FeRh$_{4}$ (space group #87) was studied in HISS (remark: not the ground state; doubtful), where its conventional cell volume (Z = 2) equals 140.5 Å³ and its volume per atom equals 14.05 Å³. La$_{4}$ZnAg$_{5}$ (space group #38) was studied in HISS, where its conventional cell volume (20 atoms) equals 533.0 Å³ and its volume per atom equals 26.65 Å³. Within SevenNet-0 (machine-learned potential), In$_{2}$AlGaS$_{6}$ (space group #187) is found to have a conventional cell volume of 215.7 Å³ and a number of atoms in the cell of 10. Within PET-OMAD-S (machine-learned potential), Pb$_{2}$Sn$_{2}$SSe$_{3}$ (space group #99) is found to have a conventional cell volume (8 atoms) of 213.8 Å³.